Calculated properties

- Ti on top of a-ZrO2: r2SCAN (remark: a learned potential made the glass) work function of the parted electrode 3.740 eV, unrelaxed work of separation 4.972 J/m²
- crystalline WZn on top of a-ZrO2, interfacial oxygen 2 nm⁻²: r2SCAN (remark: a learned potential made the glass) work function of the parted electrode 4.701 eV, unrelaxed work of separation 2.540 J/m²
- crystalline YZrN2 on top of a-Al2O3, interfacial oxygen 2 nm⁻²: r2SCAN (remark: a learned potential made the glass) work function of the parted electrode 4.267 eV, unrelaxed work of separation 3.619 J/m²
- largely disordered Au3Hf on amorphous HfSiO4 with 4.5 O/nm² between them: r2SCAN (remark: a learned potential made the glass) work function of the parted electrode 5.009 eV
- crystalline TaWC2 on top of a-ZrO2, interfacial oxygen 7 nm⁻²: r2SCAN (remark: a learned potential made the glass) work function of the parted electrode 5.478 eV
- CoZr on amorphous Al2O3: r2SCAN (remark: a learned potential made the glass) work function of the parted electrode 3.25 eV, unrelaxed work of separation 2.69 J/m²
- RuTi on top of a-HfO2: r2SCAN (remark: a learned potential made the glass) work function of the parted electrode 3.739 eV, unrelaxed work of separation 3.138 J/m²
- Ir3Y on top of a-Al2O3: r2SCAN (remark: a learned potential made the glass) work function of the parted electrode 3.099 eV, unrelaxed work of separation 2.221 J/m²
- PbSi3 on top of a-Al2O3: r2SCAN (remark: a learned potential made the glass) work function of the parted electrode 3.958 eV, unrelaxed work of separation 0.731 J/m²
- largely disordered Ni3Zr on top of a-ZrO2, interfacial oxygen 7 nm⁻²: r2SCAN (remark: a learned potential made the glass) work function of the parted electrode 4.184 eV
- crystalline Hf3NbN4 on top of a-ZrO2: r2SCAN (remark: a learned potential made the glass) work function of the parted electrode 2.708 eV, unrelaxed work of separation 2.933 J/m²
- Tl3Ni on amorphous HfO2: r2SCAN (remark: a learned potential made the glass) work function of the parted electrode 3.53 eV, unrelaxed work of separation 0.332 J/m²
- WZn on top of a-ZrO2: r2SCAN (remark: a learned potential made the glass) work function of the parted electrode 4.137 eV, unrelaxed work of separation 1.244 J/m²
- crystalline Rh3Pt on amorphous HfO2 with 7 O/nm² between them: r2SCAN (remark: a learned potential made the glass) work function of the parted electrode 6.338 eV, unrelaxed work of separation 1.628 J/m²
- Re3Ta on amorphous ZrO2: r2SCAN (remark: a learned potential made the glass) work function of the parted electrode 4.277 eV, unrelaxed work of separation 3.434 J/m²
- crystalline WZrC2 on top of a-Al2O3: r2SCAN (remark: a learned potential made the glass) work function of the parted electrode 3.404 eV, unrelaxed work of separation 1.471 J/m²
- Co3W on top of a-ZrO2: r2SCAN (remark: a learned potential made the glass) work function of the parted electrode 4.332 eV, unrelaxed work of separation 2.343 J/m²
- Y3Ta on top of a-HfO2: r2SCAN (remark: a learned potential made the glass) work function of the parted electrode 3.025 eV
- crystalline W3Pt on top of a-ZrO2, interfacial oxygen 4.5 nm⁻²: r2SCAN (remark: a learned potential made the glass) work function of the parted electrode 5.813 eV, unrelaxed work of separation 3.584 J/m²
- crystalline TiN on amorphous ZrO2: r2SCAN (remark: a learned potential made the glass) work function of the parted electrode 2.593 eV, unrelaxed work of separation 1.636 J/m²